Simulation summary

We ran r2SCAN meta-GGA on Sc3Ta2Pb2B8 [P-6m2] and found that its magnetic moment is 0.00 μB/formula unit.

We ran r2SCAN meta-GGA on Mn₂Fe [Cmcm, No. 63] and found that its magnetic moment is 2.45 μB/formula unit.